Simulation summary

Q: What does r2SCAN with HSE06 band edges give for O incorporated on the N sublattice (O_N) in Ca4TiN4 (space group P-1) (2i site at (0.12, 0.17, 0.57), under the growth conditions most favorable for the defect)?
A: The formation energy with Fermi level at valence band top (charge +1) is -1.46 eV, the formation energy with Fermi level at valence band top (charge 0) is 0.78 eV and the formation energy with Fermi level at valence band top (charge -1) is 3.83 eV.